Calculated properties

Hf₂SnC MAX phase / PBE+D3 / unit cell volume 136.4 Å³ / number of formula units Z 2 / volume per atom 17.05 Å³
YAuSe₂ (Pnnm, no. 58) / r2SCAN+rVV10 / unit cell volume (8 atoms) 200.7 Å³
RbNaPtF₆ (P312, no. 149) / r²SCAN / unit cell volume (Z = 1) 165.6 Å³
C₉H₄Cl₃IO (P1̄, no. 2) / rVV10 / unit cell volume (Z = 2) 530.7 Å³
Ta3NbV2C6 (P3m1) / r²SCAN / unit cell volume 125.4 Å³ / number of atoms in the cell 12
Ca3IrSn3 (C2/m) / r²SCAN / unit cell volume 747.9 Å³ / number of formula units Z 4
ScHf3C2Te2 (P3m1) / GGA-PBEsol / unit cell volume 137.3 Å³ / number of atoms in the cell 8
Ti₃Rh (Cmcm, no. 63) / optPBE-vdW / unit cell volume 252.9 Å³ / number of atoms in the cell 16
MnCrF₄ (I4₁md, no. 109) / r2SCAN+U / unit cell volume (Z = 4) 321.1 Å³
Ta₅Ru₆Ni (Immm, no. 71) / GGA-PBEsol / unit cell volume (24 atoms) 359.6 Å³ / volume per atom 14.98 Å³
KBaVS₄ (P2₁/m, no. 11) / r2SCAN+rVV10 / unit cell volume 381.9 Å³ / number of formula units Z 2
BaPd₂As₂ (I4/mmm, no. 139) / r²SCAN / unit cell volume 424.4 Å³ / number of formula units Z 4
defect chalcopyrite ZnGa₂S₄ (I4̄, no. 82) / r2SCAN+D3(BJ) / unit cell volume 286.8 Å³ / number of atoms in the cell 14
HfAl (P4/mmm) / GGA-PBEsol / unit cell volume (Z = 1) 36.52 Å³ / volume per atom 18.26 Å³
HfTa₂Pt₂S₁₀ (C2/m, no. 12) / DFT-LDA / unit cell volume (30 atoms) 562.3 Å³
wurtzite CdTe (P63mc) / GGA-PBE / unit cell volume 143.4 Å³ / number of atoms in the cell 4